Calculated properties

r2SCAN+rVV10 predicts that triclinic Bi2ZnF12 (#2) has a stiffness matrix element C11 of 49.5 GPa, a stiffness matrix element C12 of 16.2 GPa, a stiffness matrix element C13 of 14.4 GPa, a stiffness matrix element C22 of 66.9 GPa, a stiffness matrix element C23 of 20.8 GPa and a stiffness matrix element C33 of 44.1 GPa.
DFT-r2SCAN predicts that tetragonal LaCu2GaSi (#129) has a stiffness matrix element C11 of 193 GPa, a stiffness matrix element C12 of 41.1 GPa, a stiffness matrix element C13 of 77.1 GPa, a stiffness matrix element C33 of 155 GPa, a stiffness matrix element C44 of 77.8 GPa and a stiffness matrix element C66 of 52.0 GPa.
DFT-r2SCAN predicts that orthorhombic ZnInRhO4 (#74) has a stiffness matrix element C44 of 59.5 GPa, a stiffness matrix element C55 of 59.5 GPa and a stiffness matrix element C66 of 51.0 GPa.
DFT-r2SCAN gives monoclinic Sr2Ag3Au2 (#12) a stiffness matrix element C11 of 93.1 GPa, a stiffness matrix element C12 of 43.1 GPa, a stiffness matrix element C13 of 37.7 GPa, a stiffness matrix element C22 of 87.5 GPa, a stiffness matrix element C23 of 53.7 GPa and a stiffness matrix element C33 of 85.5 GPa.
r2SCAN+rVV10 and r2SCAN predicts that monoclinic TlErP2Se6 (#4) has a stiffness matrix element C44 of 21.6 GPa, a stiffness matrix element C55 of 12.6 GPa, a stiffness matrix element C66 of 19.8 GPa, a stiffness matrix element C15 of 0.3 GPa, a stiffness matrix element C25 of 2.5 GPa and a stiffness matrix element C35 of 3.6 GPa.
DFT-r2SCAN gives monoclinic La2C2Te (#15) a stiffness matrix element C46 of -19.9 GPa.
DFT-r2SCAN predicts that monoclinic Y6PSe2S3 (#12) has a stiffness matrix element C44 of 73.7 GPa, a stiffness matrix element C55 of 73.0 GPa, a stiffness matrix element C66 of 51.7 GPa, a stiffness matrix element C15 of -27.8 GPa, a stiffness matrix element C25 of 27.4 GPa and a stiffness matrix element C35 of -1.0 GPa.
DFT-r2SCAN gives tetragonal La3YMg4 (#123) a stiffness matrix element C11 of 49.2 GPa, a stiffness matrix element C12 of 31.0 GPa, a stiffness matrix element C13 of 29.4 GPa, a stiffness matrix element C33 of 48.2 GPa, a stiffness matrix element C44 of 36.5 GPa and a stiffness matrix element C66 of 42.3 GPa.